Computed values

According to r2SCAN+rVV10, amorphous Ti51Si35Ta14 oxide (remark: a learned potential made the glass) has a harmonic lattice specific heat C_V at 100 K of 0.213 J/(g K), a harmonic lattice specific heat C_V at 150 K of 0.330 J/(g K), a harmonic lattice specific heat C_V at 200 K of 0.425 J/(g K), a harmonic lattice specific heat C_V at 250 K of 0.500 J/(g K), a harmonic lattice specific heat C_V at 300 K of 0.559 J/(g K) and a harmonic lattice specific heat C_V at 400 K of 0.642 J/(g K).